intermetallic NiPd$_5$ (space group No. 65) | r²SCAN | total magnetic moment per formula unit 2.92 μ_B
KCu2BeS3 (space group Pmm2) | r²SCAN | total magnetic moment 0.00 μB per formula unit